At the r2SCAN level, monoclinic Hf2TiO6 [C2/m, no. 12] shows a static k value of 22.